Simulation summary

* MoNi7 (P-6m2, #187), (0001)-plane biaxial strain: -1%: HSE density of states within about 0.2 eV of the Fermi energy 0.556 states/eV per atom, strain energy 2.992 meV atom⁻¹, mean biaxial stress (tension positive) -4.424 GPa
* LaIr (R-3m, #166), in the LaCo lattice: SCAN density of states within about 0.2 eV of the Fermi energy 0.618 states/eV per atom, average Fermi velocity 3.683 10⁵ m/s
* TaMoS3Te (P2/m, #10), two-dimensional (2D) nanosheet, 1 ML: r2SCAN+rVV10 density of states within about 0.2 eV of the Fermi energy 0.512 states/eV per atom
* L12 Pt3In (Pm-3m), (311) surface, 6.0 Å film: SG4 density of states within about 0.2 eV of the Fermi energy 0.873 states/eV per atom
* 1T-hafnium ditelluride, pressurized to 1 GPa: rev-vdW-DF2 density of states within about 0.2 eV of the Fermi energy 0.229 states/eV per atom, average Fermi velocity 4.145 10⁵ m/s
* ScAu2Cd (Fm-3m, #225), in the CeAu2Cd lattice: v2-sregTM density of states within about 0.2 eV of the Fermi energy 0.620 states/eV per atom, average Fermi velocity 6.202 10⁵ m/s
* orthorhombic Ti3Sn, pressurized to 4 GPa: r²SCAN density of states within about 0.2 eV of the Fermi energy 0.846 states/eV per atom
* A15 Cr3Pt (Pm-3n), +2.25% biaxial strain in the (111) plane, other dimensions held: GGA-PBEsol density of states within about 0.2 eV of the Fermi energy 1.518 states/eV per atom, strain energy 21.82 meV atom⁻¹, mean biaxial stress (tension positive) 12.21 GPa
* CaCu2O3 (Cmmm): GGA-PBEsol density of states within about 0.2 eV of the Fermi energy 0.330 states/eV per atom, GH 48.80 GPa, E_Hill 128.7 GPa, Poisson's ratio νH in the Hill approximation 0.318, longitudinal sound speed in the polycrystalline material 5.998 km/s, shear sound speed (polycrystalline) 3.097 km/s
* MgTiN2 (I41/amd, #141): GGA-PBEsol density of states within about 0.2 eV of the Fermi energy 0.027 states/eV per atom
* Hf2Ta2C3 (C2/m, #12), (001) face, 10.6 Å thick layer: SCAN+rVV10 density of states within about 0.2 eV of the Fermi energy 0.459 states/eV per atom
* TiMnFePt (F-43m, #216), (110) face, 4.2 Å thick layer: optPBE-vdW (remark: doubtful) density of states within about 0.2 eV of the Fermi energy 1.103 states/eV per atom, spin polarisation of the electronic states near the Fermi level 17.60 %, largest single-site spin moment (m_max) 3.249 μB
* Ni5InAs (P4/mmm, #123): HSE density of states within about 0.2 eV of the Fermi energy 0.118 states/eV per atom
* Ta4Mo3 (R-3m): AM05 density of states within about 0.2 eV of the Fermi energy 0.737 states/eV per atom
* BaTeSe2 (P4mm, #99), (001)-plane biaxial strain: +2%: HSE (remark: doubtful: the k-mesh, or the interpolation on it, may be too coarse) density of states within about 0.2 eV of the Fermi energy 0.180 states/eV per atom
* Si3CGe2 (P3m1, #156), (11-20) face, 7.3 Å thick layer: GGA-PBEsol density of states within about 0.2 eV of the Fermi energy 0.246 states/eV per atom